First-principles data

compound  symmetry  theory  result
ZnPtBa  P6_3/mmc  SCAN  cell volume (Z = 2) 154.1 Å³; volume per atom 25.68 Å³
VNbCrO6  Pc  HSE06  unit cell volume 188.3 Å³; number of formula units Z 2